Computed values

Ag2CdSiSe3S in Cm, No. 8 | DFT-r2SCAN | mass that the first step gives off as Se 12.6 %